{"compound": "SrMgNH", "space_group": "R3m", "method": "DFT (PBEsol)", "static εr": 17.8}